With PET-OMAD-S (machine-learned potential), we obtain for BiGaO3 in R3c a lowest zone-centre optic mode frequency (negative when imaginary) of 84.73 cm⁻¹, a mean linear expansion coefficient α at 300 K of 10.23 ×10⁻⁶ K⁻¹, a mode-averaged Grüneisen parameter at T = 300 K of 1.242, a Cp at 300 K of 104.20 J/(mol K) and an entropy at 298.15 K of 119.65 J/(mol K).
With r2SCAN+rVV10, we obtain for CrTeSe4 in P2/m an entropy of lattice vibrations at 50 K of 25.8 J/(mol K), an entropy of lattice vibrations at 100 K of 78.6 J/(mol K), an entropy of lattice vibrations at 200 K of 162.6 J/(mol K), an entropy of lattice vibrations at 298 K of 218.4 J/(mol K), an entropy of lattice vibrations at 600 K of 320.4 J/(mol K) and an entropy of lattice vibrations at 1000 K of 396.0 J/(mol K).
Calculations on rhombohedral Rh₄BaO₈ in R-3m, #166 with DFT (r2SCAN) yield a distance to the convex hull of 61 meV/atom, a cohesive energy of 4.86 eV atom⁻¹, a DOS at the Fermi level of 0.33 per eV per atom, an unrenormalised electronic heat capacity coefficient of 10.1 mJ/(mol K²) and a D_calc of 5.67 g/cm³.
Calculations on monoclinic ZnPd₄Mn in C2/m, #12 with DFT (r2SCAN) yield a distance to the convex hull of 29 meV/atom, a cohesive energy of 3.95 eV atom⁻¹, a DOS at the Fermi level of 0.32 per eV per atom, an unrenormalised electronic heat capacity coefficient of 4.50 mJ/(mol K²) and a D_calc of 10.38 g/cm³.
Calculations on rhombohedral Al₃Ag₃Ni in R3m, #160 with PBEsol+DMFT yield a Sommerfeld parameter γ of 6.475 mJ/(mol K²).
Calculations on orthorhombic Ga₃IrHf₄ in Pmm2, #25 with DFT (r2SCAN) yield a distance to the convex hull of 32 meV/atom, a cohesive energy of 5.82 eV atom⁻¹, a DOS at the Fermi level of 0.47 per eV per atom, an unrenormalised electronic heat capacity coefficient of 8.96 mJ/(mol K²), a D_calc of 12.52 g/cm³ and a ΔHf (incl. SOC) of -0.688 eV atom⁻¹.
With DFT (r2SCAN), we obtain for tetragonal In₅Sc₄ in I4/mmm, #139 a distance to the convex hull of 118 meV/atom, a cohesive energy of 3.53 eV atom⁻¹, a DOS at the Fermi level of 0.69 per eV per atom, an unrenormalised electronic heat capacity coefficient of 14.67 mJ/(mol K²) and a D_calc of 6.05 g/cm³.
In the lab, TiAl3 (I4/mmm) shows a heat capacity of 98.38 J/(mol K) (298 K). With DFT (r2SCAN), we obtain for D022 TiAl3 in I4/mmm a molar heat capacity at constant volume at 50 K of 6.8 J/(mol K), a molar heat capacity at constant volume at 100 K of 36.4 J/(mol K), a molar heat capacity at constant volume at 200 K of 74.0 J/(mol K), a molar heat capacity at constant volume at 298 K of 86.8 J/(mol K), a molar heat capacity at constant volume at 600 K of 96.4 J/(mol K) and a molar heat capacity at constant volume at 1000 K of 98.4 J/(mol K).
With DFT (r2SCAN), we obtain for K6SnF12 in R-3 a distance to the convex hull of 54 meV/atom, a cohesive energy of 3.62 eV atom⁻¹, a DOS at the Fermi level of 0.68 per eV per atom, an unrenormalised electronic heat capacity coefficient of 30.6 mJ/(mol K²), a D_calc of 2.65 g/cm³ and a ΔHf (incl. SOC) of -2.624 eV atom⁻¹.
With DFT (r2SCAN), we obtain for rhombohedral Ru₂SrO₈ in R-3, #148 a distance to the convex hull of 84 meV/atom, a cohesive energy of 4.66 eV atom⁻¹, a DOS at the Fermi level of 0.57 per eV per atom, an unrenormalised electronic heat capacity coefficient of 14.7 mJ/(mol K²) and a D_calc of 3.97 g/cm³.
With DFT (r2SCAN), we obtain for alpha-Sn₃Co a distance to the convex hull of 91 meV/atom, a cohesive energy of 3.54 eV atom⁻¹, a DOS at the Fermi level of 0.31 per eV per atom, an unrenormalised electronic heat capacity coefficient of 2.92 mJ/(mol K²), a D_calc of 8.16 g/cm³ and a ΔHf (incl. SOC) of 0.095 eV atom⁻¹.
Calculations on a tetragonal Co₄ScSb₂(100) slab in P4₂/mnm, #136 (d_slab = 7.3 Å) with PBEsol+DMFT yield a Sommerfeld parameter γ of 101.85 mJ/(mol K²).
Calculations on cubic AlSc₃ in Pm-3m, #221 with DFT (r2SCAN) yield a distance to the convex hull of 35 meV/atom, a cohesive energy of 4.18 eV atom⁻¹, a DOS at the Fermi level of 0.79 per eV per atom, an unrenormalised electronic heat capacity coefficient of 7.44 mJ/(mol K²) and a D_calc of 3.07 g/cm³.
Calculations on rhombohedral Al₃Pu₂Ge in R-3m, #166 with DFT (r2SCAN) yield a distance to the convex hull of 0.0 meV/atom, a cohesive energy of 4.04 eV atom⁻¹, a DOS at the Fermi level of 0.77 per eV per atom, an unrenormalised electronic heat capacity coefficient of 10.86 mJ/(mol K²), a D_calc of 8.99 g/cm³ and a ΔHf (incl. SOC) of -0.510 eV atom⁻¹.
Calculations on rhombohedral CoRuTi₂Sb₂ in R3m, #160 with PBEsol+DMFT yield a Sommerfeld parameter γ of 15.624 mJ/(mol K²).
Calculations on Cm2SiAt2 in P-3m1 with r2SCAN+rVV10 yield a distance to the convex hull of 0.0 meV/atom, a DOS at the Fermi level of 0.11 per eV per atom, an unrenormalised electronic heat capacity coefficient of 0.32 ×10⁻⁴ k_B/K per atom, a D_calc of 8.92 g/cm³, a M_tot of 14 μB per formula unit and a ΔHf (incl. SOC) of -0.940 eV atom⁻¹.
Calculations on monoclinic Ir₂Ca₂Si₂B in C2/m, #12 with DFT (r2SCAN) yield a distance to the convex hull of 0.0 meV/atom, a cohesive energy of 5.71 eV atom⁻¹, a DOS at the Fermi level of 0.21 per eV per atom, an unrenormalised electronic heat capacity coefficient of 3.57 mJ/(mol K²), a D_calc of 7.12 g/cm³ and a ΔHf (incl. SOC) of -0.857 eV atom⁻¹.
Calculations on rhombohedral ScYP₂ in R-3m, #166 with DFT (r2SCAN) yield an entropy at 298.15 K of 103.04 J/(mol K).
With PBEsol+DMFT, we obtain for ZrTaNb2N4 in P3m1 a Sommerfeld parameter γ of 3.744 mJ/(mol K²).
With DFT (r2SCAN), we obtain for orthorhombic Au₂NiLa₅ in Pbam, #55 a distance to the convex hull of 13 meV/atom, a cohesive energy of 4.42 eV atom⁻¹, a DOS at the Fermi level of 1.18 per eV per atom, an unrenormalised electronic heat capacity coefficient of 22.16 mJ/(mol K²), a D_calc of 8.10 g/cm³ and a ΔHf (incl. SOC) of -0.547 eV atom⁻¹.
Calculations on tetragonal AuRh₂Hf₂ in P4/mbm, #127 with DFT (r2SCAN) yield a distance to the convex hull of 75 meV/atom, a cohesive energy of 6.19 eV atom⁻¹, a DOS at the Fermi level of 0.63 per eV per atom, an unrenormalised electronic heat capacity coefficient of 7.40 mJ/(mol K²), a D_calc of 14.33 g/cm³ and a ΔHf (incl. SOC) of -0.788 eV atom⁻¹.
With DFT (r2SCAN), we obtain for rhombohedral KBe₂BO₃F₂ in R32, #155 a molar heat capacity at constant volume at 50 K of 28.8 J/(mol K), a molar heat capacity at constant volume at 100 K of 61.2 J/(mol K), a molar heat capacity at constant volume at 200 K of 106.2 J/(mol K), a molar heat capacity at constant volume at 298 K of 138.6 J/(mol K), a molar heat capacity at constant volume at 600 K of 189.9 J/(mol K) and a molar heat capacity at constant volume at 1000 K of 209.7 J/(mol K).
With DFT (r2SCAN), we obtain for La6IrPt2N in P21/c a distance to the convex hull of 45 meV/atom, a cohesive energy of 5.69 eV atom⁻¹, a DOS at the Fermi level of 0.83 per eV per atom, an unrenormalised electronic heat capacity coefficient of 19.5 mJ/(mol K²), a D_calc of 8.74 g/cm³ and a ΔHf (incl. SOC) of -0.982 eV atom⁻¹.
With r2SCAN+U, we obtain for BaGdCo2O5 in P4/mmm a distance to the convex hull of 27 meV/atom, a DOS at the Fermi level of 0.10 per eV per atom, an unrenormalised electronic heat capacity coefficient of 2.16 mJ/(mol K²) and a D_calc of 7.11 g/cm³.
Calculations on tetragonal RhCo₄ in I4/m, #87 (at 16 gigapascals) with PBEsol+DMFT yield a Sommerfeld parameter γ of 41.710 mJ/(mol K²).
Calculations on orthorhombic MnSrBaS₃ in Pnma, #62 with r2SCAN+rVV10 yield a molar heat capacity at constant volume at 50 K of 44.4 J/(mol K), a molar heat capacity at constant volume at 100 K of 94.2 J/(mol K), a molar heat capacity at constant volume at 200 K of 130.2 J/(mol K), a molar heat capacity at constant volume at 298 K of 139.8 J/(mol K), a molar heat capacity at constant volume at 600 K of 147.0 J/(mol K) and a molar heat capacity at constant volume at 1000 K of 148.8 J/(mol K).
With a learned potential, quasi-harmonic to first order, at constant pressure, on a structure that the potential relaxed and DFT didn't, we obtain for rhombohedral ZrAg₂TeO₆ in R-3, #148 a constant-pressure heat capacity at 300 K from a machine-learning potential of 200 J/(mol K).
Calculations on orthorhombic Zn₂Mg₁₀Ba in Fmmm, #69 with DFT (r2SCAN) yield a distance to the convex hull of 33 meV/atom, a cohesive energy of 1.77 eV atom⁻¹, a DOS at the Fermi level of 0.39 per eV per atom, an unrenormalised electronic heat capacity coefficient of 11.8 mJ/(mol K²) and a D_calc of 2.79 g/cm³.
With DFT (r2SCAN), we obtain for monoclinic Zn₄Au₃Mg₂ in C2/m, #12 a distance to the convex hull of 62 meV/atom, a cohesive energy of 2.47 eV atom⁻¹, a DOS at the Fermi level of 0.20 per eV per atom, an unrenormalised electronic heat capacity coefficient of 4.32 mJ/(mol K²), a D_calc of 10.46 g/cm³ and a ΔHf (incl. SOC) of -0.310 eV atom⁻¹.
Calculations on hexagonal MoTaSi in P-62m, #189 with PBEsol+DMFT yield a Sommerfeld parameter γ of 2.442 mJ/(mol K²).
Calculations on monoclinic SnCdCu₂SeS₃ in Cm, #8 with DFT (r2SCAN) yield an entropy of lattice vibrations at 50 K of 42.4 J/(mol K), an entropy of lattice vibrations at 100 K of 108.8 J/(mol K), an entropy of lattice vibrations at 200 K of 212.0 J/(mol K), an entropy of lattice vibrations at 298 K of 284.0 J/(mol K), an entropy of lattice vibrations at 600 K of 418.4 J/(mol K) and an entropy of lattice vibrations at 1000 K of 519.2 J/(mol K).
Calculations on orthorhombic InAsSe in Pnma, #62 with r2SCAN+rVV10 yield an entropy of lattice vibrations at 50 K of 20.4 J/(mol K), an entropy of lattice vibrations at 100 K of 49.5 J/(mol K), an entropy of lattice vibrations at 200 K of 92.4 J/(mol K), an entropy of lattice vibrations at 298 K of 120.3 J/(mol K), an entropy of lattice vibrations at 600 K of 171.3 J/(mol K) and an entropy of lattice vibrations at 1000 K of 209.4 J/(mol K).